| Compound | Symmetry | Case | Theory | Result |
|---|---|---|---|---|
| PbICl | Pnma | I 3d XPS peak, reference: PbI2, in space group 164 | r2SCAN meta-GGA | binding energy from the valence band top 617.10 eV; binding energy shift -0.60 eV; initial state part of the shift -0.56 eV; screening part of the shift -0.04 eV |
| cinnabar-type HgO | - | O 1s XPS peak, reference: IrO2, in space group 136 | r2SCAN meta-GGA | binding energy from the valence band top 528.36 eV; binding energy shift -1.64 eV; initial state part of the shift -2.15 eV; screening part of the shift 0.51 eV |
| CsCrCl$_3$ | C2/c | Cl 2p3/2 XPS peak | r2SCAN+U | binding energy from the valence band top 200.71 eV |
| InGa$_3$Sb$_4$ | P$\bar{4}$3m | In 3d5/2 XPS peak | HSE06 hybrid DFT | binding energy from the valence band top 441.50 eV |
| orthorhombic SrSnO$_3$ | Pnma | Sn 3d5/2 XPS peak | HSE06 hybrid DFT | binding energy from the valence band top 480.81 eV |